When colquiriite-type LiCaCrF₆ is calculated with PBEsol+DMFT at 600 K, the percentage of magnetic-ion-derived states at the poorer edge of the DMFT gap Eg, reported as 0 if Eg is zero or set by a wide band is 86 % and the mean long-time local moment on chromium in dynamical mean-field theory is 2.9 μB.
We ran r2SCAN on GeF4 in I-43m and found that its crystallographic density Dx is 3.15 g/cm³, its E_compound − E_competing phases is -601 meV per atom and its energy of cohesion is 4.01 eV/atom. As measured, GeF4 (I-43m) has a density of 3.148 g/cm³ (solid).
When Ca₄Ni₇Ge₆ in Im-3m is calculated with a learned potential, quasi-harmonic to first order, on a structure that the potential relaxed and DFT didn't, the αc (300 K, MLIP) is 17.3 ppm/K.
We ran r2SCAN on Ta₃NiH in P4₂/mmc and found that its maximum phonon frequency ω_max at the Gamma point (no NAC) is 1870 cm⁻¹, its lowest optical phonon frequency is 52 cm⁻¹ and its vibrational frequency of hydrogen moving in phase with its own copies is 1495 cm⁻¹.
When LiMgPdAl in P4/nmm is calculated with r2SCAN, the magnetization M is 0.00 Bohr magnetons per atom.
When TlI₇ in P2₁2₁2 is calculated with r2SCAN+rVV10, the computed VBM–CBM gap is 0.85 eV.
When C₃H₃S₂I in P2₁/m is calculated with r2SCAN+D4, the mean atomic volume is 17.1 Å^3/atom.
When SrTiGeO₅ in C2/c is calculated with r2SCAN, the crystallographic density Dx is 4.69 g/cm³, the E_compound − E_competing phases is -17 meV per atom and the energy of cohesion is 5.93 eV/atom.
We ran r2SCAN on Ca₂RuTcO₆ in P2₁/c and found that its crystallographic density Dx is 5.44 g/cm³, its E_compound − E_competing phases is 6 meV per atom, its energy of cohesion is 5.62 eV/atom and its density of states at the Fermi energy is 0.07 per eV per atom.
When CrW in Pm-3m is calculated with PBE, the mean atomic volume is 13.8 Å^3/atom.
We ran optB88-vdW on MoVS₃Se in P3m1 (+1.5% [1-100] uniaxial strain) and found that its magnetization M is 0.14 Bohr magnetons per atom.
When RbFeSe₂ in I-4m2 is calculated with HSE06, the largest local moment is 3.75 μB, the μ_0M_s is 0.00 T and the energy of the lowest non-ferromagnetic order relative to the ferromagnetic state is -297 meV per magnetic atom. When RbFeSe2 (C2/c) is measured, the ordered moment is 2.66 μB (for Fe, moment perpendicular to chain).
We ran PET-OMAD, quasi-harmonic to first order (on a structure that the potential relaxed and DFT didn't) on Li₂TlAlS₄ in I-42m and found that its αL (directional avg., 300 K, ML potential) is 8.0 ppm/K, its mean linear thermal expansion coefficient from 300 to 1000 K predicted by a machine-learning potential is 9.9 ppm/K, its MLIP-predicted coefficient of thermal expansion αa at 300 K is 4.6 ppm/K, its coefficient of thermal expansion in the b direction at 300 K calculated with a machine learning interatomic potential is 4.6 ppm/K and its αc (300 K, MLIP) is 14.7 ppm/K.
We ran HSE06 on a 2D slab of In₃TeSeS in Cm (2-layer stack) and found that its computed VBM–CBM gap is 1.62 eV.
When Cs₂CuAuCl₆ in I4/mmm is calculated with r2SCAN+rVV10, the crystallographic density Dx is 4.55 g/cm³, the E_compound − E_competing phases is -9 meV per atom and the energy of cohesion is 3.15 eV/atom.
We ran DD-r2SCANH with spin-orbit coupling on Rb2(NO2)Br in Amm2 and found that its computed VBM–CBM gap is 7.12 eV.